First-principles data

According to DFT-r2SCAN, the Na-Au-Cd compound NaAu4Cd2 [I4/mmm] has a bulk modulus B0 of 87 GPa.

At the DFT-r2SCAN level, PdCu4Ga [P-3m1] shows an ωp of 7.46 eV, an RMS Fermi velocity of 9.18 ×10⁵ m/s, a ρ0λ product of 8.33 ×10⁻¹⁶ Ω m², a minimum unscreened plasma frequency of 7.39 eV, a maximum plasma frequency of 7.49 eV and a resistivity–mean free path product along the best axis of 8.11 ×10⁻¹⁶ Ω m².

At the DFT-r2SCAN level, hafnium zirconium nitride (Hf4Zr3N) [P1] shows a total magnetic moment per atom of 0.0 Bohr magnetons per atom.

At the r2SCAN+U level, CoMoO3(SeO3)·H2O [P-1] shows a separation of the two highest valence bands in the VBM spin channel of 0.01 eV.

According to DFT-HSE06, lithium thallium fluoride (Li2TlF5) [Cmcm] has a calculated minimum direct energy gap of 4.87 eV, a bandgap calculated with spin–orbit coupling (SOC) of 4.83 eV and a calculated spin-orbit-corrected direct band-gap energy of 4.86 eV.

According to N12, cadmium scandium sulfide (CdSc2S4) [P-42m] (in the unit cell of CdAl2S4) (remark: without LO-TO splitting) has a top zone-centre optical mode of 418 1/cm.

At the DFT-HSE06 level, scandium tin telluride (Sc2SnTe4) [Pnma] shows a calculated energy band gap of 1.1 eV.

According to DFT-r2SCAN, the Ti-Rh-Ir compound Ti2RhIr5 [Amm2] has a maximum ρλ over the transport axes of 11.2 ×10⁻¹⁶ Ω m².

At the DFT-r2SCAN level, the Mg-Pd-Cu compound Mg8PdCu2 [C2/m] shows a mean Bader atomic volume of magnesium of 8.0 Å3, a mean Bader atomic volume of palladium of 51.3 Å3 and a mean Bader atomic volume of copper of 44.5 Å3.

At the DFT-r2SCAN level, palladium diselenide (PdSe2) [Pbcn] shows an ε2^inter(0.5 eV) of 81, an ε2^inter(0.75 eV) of 52, an ε2^inter(1 eV) of 44, an ε2^inter(1.25 eV) of 25, an ε2^inter(1.5 eV) of 19 and an ε2^inter(2 eV) of 14.

At the r2SCAN+rVV10 level, a PtSeS/BiTeCl van der Waals heterostructure shows an interlayer binding energy of 11.0 meV/Å^2, a separation between the two sheets of 3.28 Å and an interface dipole Δ of 0.0532 eV.

According to DFT-r2SCAN, strontium zirconium oxide (SrZrO3) [Cmcm] has a mean Bader effective charge QB of Sr of 1.62 e, a mean Bader effective charge QB of Zr of 2.65 e and a mean Bader effective charge QB of O of -1.42 e.

According to DFT-r2SCAN, the Ca-Pd-Cd compound Ca2Pd2Cd [Immm] has an unscreened Drude plasma energy of 5.20 eV, a minimum Drude plasma frequency over polarization directions of 4.56 eV, a −Re(ε)/Im(ε) at a wavelength of 633 nm of 0.39, a fraction of incident sunlight absorbed by an opaque specimen of 38 %, a T_vis of a 10 nm film of 41 % and an average interband ε₂ between 800 and 2500 nm of 21.

According to PET-OMat-S (machine-learned potential), a neutral vanadium monovacancy (v(V)) (site 1 of 4) in V-Pt compound V15Pt [Pm-3m] (V-rich environment, 32 atoms per supercell) has an energy of formation of 2.8 eV.

Experimentally, FeAl2O4 (Fd-3m) has a formation enthalpy of -1985 kJ/mol. According to r2SCAN+U, iron(II) aluminate (FeAl2O4) [I41/amd] has a ΔHf of -2.9 eV atom⁻¹.

At the r2SCAN+rVV10 level, the Sr-Pd-Bi compound SrPdBi [Pnma] shows an ωp of 3.23 eV, an RMS Fermi velocity of 4.37 ×10⁵ m/s, a ρ0λ product of 21.6 ×10⁻¹⁶ Ω m², a minimum unscreened plasma frequency of 2.56 eV, a maximum plasma frequency of 4.00 eV and a resistivity–mean free path product along the best axis of 13.8 ×10⁻¹⁶ Ω m².